Computed values

Ta2Hf2CN3 [P4mm] by PET-OMat-S (machine-learned potential) -> atomic volume 11 Å³/atom